Computed values

formula & symmetry & system & theory & result \\
\hline
Y4FeRuCo2 & Pm & -0.75% equibiaxial strain in (010) & HSE06 & half-trace of the in-plane stress tensor (compression negative) -0.536 GPa \\
Rb2UTa3O12 & R-3m & - & r2SCAN & nearest-neighbour bond length d(Ta–O) 1.96 Å; nearest-neighbour bond length d(U–O) 2.06 Å; nearest-neighbour bond length d(Rb–O) 3.16 Å \\
CaHfNbIr2 & I-4m2 & - & r2SCAN & average volume per atom 21.2 A^3/atom \\
Ac2MnScO6 & P4/mmm & - & r²SCAN+U & C_abs/V of a small sphere in water (400–700 nm) 1.1 μm²/μm³; C_abs/V of a small sphere in water (700–1350 nm) 9.2 μm²/μm³ \\